formula; symmetry; system; functional; remark; result
Cs3Cl2Br; P-6m2; +1.6% uniaxial strain along [0001]; PBEsol; doubtful; hole conductivity effective mass (directional harmonic mean) 3.755 mₑ
C6H6O7; P212121, #19; at a pressure of 2 GPa; LDA; doubtful; hole conductivity effective mass (directional harmonic mean) 7.620 mₑ
H4SnNI3; R3, #146; -; PBEsol; -; "hole conductivity effective mass (directional harmonic mean) 0.239 mₑ; modulus of rigidity (Hill average) 4.86 GPa; Young's modulus (Voigt–Reuss–Hill average) 13.08 GPa; C11 24.31 GPa; C12 14.44 GPa"
RbKLiBi; P21/m, #11; -; PBEsol; doubtful; hole conductivity effective mass (directional harmonic mean) 2.479 mₑ
CsKPdCl4; Pmmm, #47; -; BEEF-vdW; doubtful; hole conductivity effective mass (directional harmonic mean) 4.140 mₑ
SrZrTeO6; P312, #149; -; HLE17; doubtful; hole conductivity effective mass (directional harmonic mean) 5.846 mₑ
AlGa2Se3; P-1; -; HSE06+D3(BJ); -; "hole conductivity effective mass (directional harmonic mean) 0.325 mₑ; modulus of rigidity (Hill average) 22.49 GPa; Young's modulus (Voigt–Reuss–Hill average) 56.02 GPa; highest phonon frequency at q = 0 for the cell used in the calculation 406.0 cm^-1; formation energy referenced to the R-3m phases of GaSe and AlSe -10.78 meV per atom; Voigt-Reuss-Hill Poisson ratio ν_VRH 0.245"
SbGaS3; R3m; -; r²SCAN+D3(BJ); -; hole conductivity effective mass (directional harmonic mean) 0.669 mₑ
Li4HfPtO6; C2, #5; -; HSE06; doubtful; hole conductivity effective mass (directional harmonic mean) 2.664 mₑ
Li2InBS4; Aem2, #39; -; r2SCAN; doubtful; hole conductivity effective mass (directional harmonic mean) 1.007 mₑ
InGaPAs; Pmm2, #25; biaxially strained by -0.8% in the (001) plane; r2SCAN; -; "hole conductivity effective mass (directional harmonic mean) 0.139 mₑ; E_strain 1.081 meV per atom; average in-plane stress (tensile positive) -0.872 GPa"
C4H8N2O2Se; P-1, #2; -; r²SCAN+rVV10; doubtful; hole conductivity effective mass (directional harmonic mean) 3.429 mₑ